Ba3Sr2CaS6 in C2/m / r2SCAN+rVV10 / volume: 29.1 Å³/atom
Ti$_{2}$YLiO$_{6}$ in R3, -0.5% [11-20] uniaxial strain / GGA-PBEsol / calculated band gap: 3.15 eV
Rb$_{5}$IBr$_{4}$ in Immm / r2SCAN+rVV10 / energy above hull: 9 meV/atom / cohesive energy: 3.07 eV/atom / density: 3.47 g/cm³ / formation energy with spin-orbit coupling: -1.916 eV/atom
CuPd$_{4}$Sr$_{2}$As$_{3}$ in P-4m2 / r²SCAN / elastic constant (C11): 149 GPa / elastic constant (C12): 45.9 GPa / elastic constant (C13): 88.7 GPa / elastic constant (C33): 140 GPa / elastic constant (C44): 34.1 GPa / elastic constant (C66): 17.8 GPa
TaN (10-10) (P-6m2)/bixbyite Lu$_{2}$O$_{3}$ (110) / r2SCAN+rVV10 (remark: this method failed a lab check: work of separation) / work of separation: 1.48 J/m²
BaCaH2O2At2 in Cm / GGA-PBEsol / lowest optical phonon at the zone centre (negative if imaginary): 29.50 cm⁻¹
Pd$_{6}$YAs$_{4}$ in P-6m2 / r²SCAN / field gradient Vzz (Y): -3.73 ×10²¹ V/m² / field gradient's asymmetry (Y): 0.00
TbBa$_{4}$SbO$_{8}$ in Cmmm / r²SCAN (remark: 4f levels left out) / energy above hull: 0.0 meV/atom / density: 6.62 g/cm³ / formation energy with spin-orbit coupling: -2.899 eV/atom
Fr$_{2}$CdFeC$_{6}$N$_{6}$ in Fm-3m / r²SCAN / energy above hull: 0.0 meV/atom / density: 4.15 g/cm³ / formation energy with spin-orbit coupling: -0.181 eV/atom
Fe2Al in I4/mmm / r²SCAN / absorption of a small sphere in water (400 to 700 nm): 20 μm²/μm³ / absorption of a small sphere in water (700 to 1350 nm): 6.4 μm²/μm³
W$_{3}$UK$_{2}$O$_{12}$ in R-3m / r2SCAN+U / nearest neighbours (W–O): 1.92 Å / nearest neighbours (U–O): 2.17 Å / nearest neighbours (K–O): 2.80 Å
MoLaO$_{4}$(0 2 1) slab in C2/c / r²SCAN / surface energy: 0.85 J/m2